First-principles data

- ZnIn₄Ga (110) surface [No. 97], terminated by half a layer of In over In: DFT-r2SCAN surface formation energy 0.45 J/m^2
- BaPdSi₃ (100) surface [No. 107], 6.6 Å thick film: MACE-MPA-0 (machine-learned potential) surface formation energy 0.70 J/m^2
- Lu₆Ni₂Sn (101) surface [No. 71], without spin polarization: DFT-PBEsol surface formation energy 1.29 J/m^2
- V4N2PAs [P-6m2], (11-20) surface, 7.5 Å film: r2SCAN+SOC (remark: doubtful: it includes the strain energy of another functional's geometry) surface formation energy 1.66 J/m^2
- CuHgInTe3 [Cm], (010) surface, 8.9 Å film: r2SCAN+D3(BJ)-ATM+SOC (remark: doubtful: it includes the strain energy of another functional's geometry) surface formation energy 0.36 J/m^2
- Bi₃SbTe₂ (130) surface [No. 15]: r2SCAN+rVV10 surface formation energy 0.36 J/m^2
- Mo5TeO16 [Pma2], (001) surface: DFT-r2SCAN (remark: may be polar) surface formation energy 0.27 J/m^2
- Al2Se3 [Cc], (110) surface: DFT-r2SCAN (remark: may be polar) surface formation energy 0.44 J/m^2
- TlRh₂O₄ (100) surface [No. 62]: DFT-r2SCAN (remark: perhaps lowered by a distortion) surface formation energy 0.61 J/m^2
- La6SiP4 [Cmcm], (010) surface, ending in 2 La over La: r2SCAN+rVV10 surface formation energy 1.45 J/m^2
- NiAs-type PtBi [P63/mmc], (10-10) surface: DFT-r2SCAN surface formation energy 0.64 J/m^2
- La₄GeAsSe₂ (100) surface [No. 10], terminated by half a layer of Se over 2 La: r2SCAN+rVV10 surface formation energy 1.17 J/m^2
- La₃Pd₄In₇ (001) surface [No. 12]: r2SCAN+rVV10 surface formation energy 1.15 J/m^2
- HfIrCuAl (110) surface [No. 216], 4.4 Å thick film: r2SCAN-L (remark: doubtful: it includes the strain energy of another functional's geometry) surface formation energy 1.67 J/m^2
- chalcopyrite CuGaSe₂ (110) surface, 5.9 Å thick film: LDA+U (remark: doubtful: it includes the strain energy of another functional's geometry) surface formation energy 0.56 J/m^2
- Sr₄PdH₃O₃ (112) surface [No. 107]: r2SCAN+rVV10 surface formation energy 0.80 J/m^2
- CsCl-type BaS (110) surface, terminated by BaS over BaS: r2SCAN+rVV10 surface formation energy 0.70 J/m^2
- BaPdHf₇O₁₆ (21̄2) surface [No. 1]: DFT-r2SCAN (remark: may be polar) surface formation energy 0.95 J/m^2
- monoclinic InTaO₄ (111̄) surface, terminated by O over O and O: DFT-r2SCAN surface formation energy 1.08 J/m^2
- Al₃BC₃ (101̄0) surface [No. 194]: r2SCAN+rVV10 surface formation energy 1.84 J/m^2
- CsCN₃O₆ (001) surface [No. 14], terminated by O (out of NO) over N (out of NO), O, NO, O, CsC, O, N, 2 O, N, O, CsC, O, NO, O, NO, NO and O: DFT-r2SCAN surface formation energy 0.15 J/m^2
- Tl₂ThSe₃ (102̄) surface [No. 11]: r2SCAN+rVV10 surface formation energy 0.27 J/m^2
- CaB₂C₂ (103) surface [No. 140]: DFT-r2SCAN surface formation energy 1.50 J/m^2
- Ga₂Sn₂Bi (101) surface [No. 139], 11.2 Å thick film: WC (remark: doubtful: it includes the strain energy of another functional's geometry) surface formation energy 0.52 J/m^2
- Pd₈Zn₂As (001) surface [No. 71], 19.7 Å thick film: PET-OMat-S (machine-learned potential) surface formation energy 1.20 J/m^2
- Sr₄SeS₃ (101) surface [No. 12], terminated by Sr₄SeS₃ over Sr₄SeS₃: r2SCAN+rVV10 surface formation energy 0.55 J/m^2
- Ba4V2O8Te [I-42d], (112) surface: DFT-r2SCAN surface formation energy 0.42 J/m^2
- K3VO4 [I-42m], (100) surface, 11.1 Å film: r2SCAN+rVV10 surface formation energy 0.32 J/m^2
- MnFe₄Ni (010) surface [No. 38], 8.5 Å thick film: MEAM (force field) surface formation energy 2.25 J/m^2
- Zr₅NbC₅ (001) surface [No. 12], terminated by half a layer of Zr over ZrC: DFT-r2SCAN surface formation energy 2.37 J/m^2
- Tl₄PdI₆ (110) surface [No. 128]: r2SCAN+rVV10 surface formation energy 0.24 J/m^2
- C₆H₁₅NO₈ (101) surface [No. 4], terminated by H (out of 3 H) over HO, H, O, 2 H (out of 3 H) and N: r2SCAN+rVV10 surface formation energy 0.32 J/m^2